DFT results

With r2SCAN+U+rVV10, we obtain for cesium nickel tribromide [P6₃/mmc] a unit cell volume (Z = 2) of 299.5 Å³. Calculations on SrPd [Cmcm] with PET-OMat-S (machine-learned potential) yield a unit cell volume (Z = 4) of 222.8 Å³. Calculations on ScNi₄Ga₂ [Fmmm] with r2SCAN yield a unit cell volume (28 atoms) of 361.8 Å³. With EAM (force field), we obtain for PtCu₂ [P3̄m1] a unit cell volume (Z = 1) of 37.33 Å³. With PBEsol, we obtain for HgCdS2 [P4/mmm] a unit cell volume of 80.37 Å³, a number of atoms in the cell of 4 and a volume per atom of 20.09 Å³. Calculations on Li₂Hf₃Os₂In₂ [I4/mmm] with r2SCAN yield a unit cell volume (Z = 2) of 333.7 Å³. Calculations on lanthanum digermanide [I4/mmm] with r2SCAN yield a unit cell volume of 163.0 Å³ and a number of atoms in the cell of 6. With SevenNet-0+D3(BJ) (machine-learned potential), we obtain for InGaAlN₃ [Cc] a unit cell volume of 295.5 Å³ and a number of formula units Z of 4.